Computed values

Within PBEsol+DMFT, AgFeSnSe4 [#74] (+2% biaxial strain in the (001) plane) is found to have an electronic specific-heat coefficient γ of 40.544 mJ/(mol K²).